Simulation summary

* pyrochlore Ca2Ru2O7: r2SCAN meta-GGA theoretical band gap 0.15 eV
* Nb3CrC3 (space group R3m, No. 160), biaxial ε∥ = +1.5%, (0001) plane: SCAN density of states N(E) averaged over approximately EF ± 0.2 eV 0.339 states/eV per atom